Calculations on ScIn₂N₃ [Immm] with GGA-PBEsol yield a cell volume of 145.8 Å³ and a number of formula units Z of 2.

Calculations on VO [P63/mmc] with r²SCAN yield a cell volume (Z = 4) of 78.08 Å³.

Calculations on LuCo₃ [R3̄m] with LAK yield a cell volume (hexagonal axes, 36 atoms) of 547.6 Å³.

Calculations on Cd₂PbS₃ [I4̄m2] with GGA-PBEsol yield a cell volume (Z = 2) of 333.8 Å³.

With GGA-PBE, we obtain for indium oxide [R3m] a cell volume (hexagonal axes, Z = 3) of 209.7 Å³ and a volume per atom of 13.98 Å³.

Calculations on Rb₄Ge(P₂S₆)₂ [C2/c] with rVV10 yield a cell volume of 2263 Å³ and a number of formula units Z of 4.

Calculations on CuInSn [R3̄m] with GGA-PBEsol yield a cell volume (hexagonal axes, Z = 6) of 378.7 Å³.

With AM05, we obtain for RbCN [Pmmn] a cell volume of 162.5 Å³, a number of atoms in the cell of 6 and a volume per atom of 27.08 Å³.

Calculations on Hf₅NbB₄ [P4/m] with GGA-PBEsol yield a cell volume (Z = 1) of 138.8 Å³ and a volume per atom of 13.88 Å³.

With r²SCANh, we obtain for Y₇Sc₄ReN₁₂ [P3m1] a cell volume of 311.0 Å³, a number of formula units Z of 1 and a volume per atom of 12.96 Å³.

Calculations on Ba2HfTiO6 [Fm-3m] with r²SCAN yield a cell volume of 544.0 Å³ and a number of formula units Z of 4.

With GFN1-xTB (tight binding), we obtain for B₄N₃As [Amm2] a cell volume of 126.5 Å³ and a number of formula units Z of 2.

With r²SCAN+U, we obtain for CaMn₂O₄ [Pbcn] a cell volume (28 atoms) of 344.7 Å³.

Calculations on beta-sodium disulfide with r²SCAN yield a cell volume (8 atoms) of 174.0 Å³.

Calculations on SrAg₅ [P6/mmm] with HSE yield a cell volume (Z = 1) of 134.0 Å³.

With r²SCAN+rVV10, we obtain for demicheleite-(I) (bismuth sulfoiodide) a cell volume (Z = 4) of 372.2 Å³.

With PET-MAD-S 1.6+D3(BJ) (machine-learned potential), we obtain for FrBe₂BO₃F₂ [R32] a cell volume (hexagonal axes) of 379.2 Å³ and a number of atoms in the cell of 27.

Calculations on Cs2SrPb2Se4 [C2/m] with GGA-PBEsol yield a cell volume of 635.8 Å³ and a number of formula units Z of 2.

With r²SCAN, we obtain for Ga3AlP2Sb2 [P3m1] a cell volume of 196.4 Å³, a number of formula units Z of 1 and a volume per atom of 24.55 Å³.

With r²SCAN, we obtain for Fe₃Co₂Ni [P3̄m1] a cell volume (6 atoms) of 68.50 Å³.

With LDA, we obtain for Ga₂AsSb [P3m1] a cell volume (8 atoms) of 200.0 Å³.

Calculations on LaFeGe₃ [I4mm] with SevenNet-0 (machine-learned potential) yield a cell volume (10 atoms) of 191.3 Å³.

With r²SCAN, we obtain for Mg4Sc4ZnNi [Cmmm] a cell volume (20 atoms) of 413.8 Å³.

With CHGNet 0.3.0 (machine-learned potential), we obtain for Ti₃VO₈ [C222] a cell volume of 280.3 Å³ and a number of atoms in the cell of 24.

Calculations on NbCuIn₂ [P4/mmm] with GGA-PBEsol yield a cell volume of 70.35 Å³ and a number of formula units Z of 1.

With r²SCAN, we obtain for Mn₂Pt₄Zn₃ [C2/m] a cell volume of 260.1 Å³ and a number of atoms in the cell of 18.

Calculations on chalcopyrite CuGaSe2 [I-42d] with GGA-PBEsol yield a cell volume of 347.4 Å³ and a number of formula units Z of 4.

With r²SCAN, we obtain for SrPdPt₂ [R3̄m] a cell volume (hexagonal axes, 36 atoms) of 691.9 Å³ and a volume per atom of 19.22 Å³.

Calculations on beta-TaNO [P2₁/c] with r²SCAN yield a cell volume of 128.0 Å³ and a number of formula units Z of 4.

With rev-vdW-DF2, we obtain for Cu₂SeBr [R3m] a cell volume (hexagonal axes, 12 atoms) of 262.0 Å³ and a volume per atom of 21.83 Å³.

Calculations on Chevrel-phase SrMo₆S₈ with MACE-MPA-0 (machine-learned potential) yield a cell volume (hexagonal axes) of 862.2 Å³ and a number of atoms in the cell of 45.

With GGA-PBEsol, we obtain for MgTi₄Rh₅ [P4/mmm] a cell volume (Z = 1) of 145.4 Å³ and a volume per atom of 14.54 Å³.